DFT results

GaAlSb2 in P3m1
functional: RPBE
conventional cell volume: 249.5 Å³
number of formula units Z: 2

La2Pd2Zn in C2/m
functional: DFT (PBEsol)
conventional cell volume: 220.2 Å³
number of formula units Z: 2
volume per atom: 22.02 Å³

Be4NiO5 in Pmn21
functional: r2SCAN meta-GGA
conventional cell volume: 586.4 Å³
number of formula units Z: 8

Ni1 Sb1 in Fm-3m
functional: MACE-MPA-0 (machine-learned potential)
conventional cell volume (Z = 4): 147.8 Å³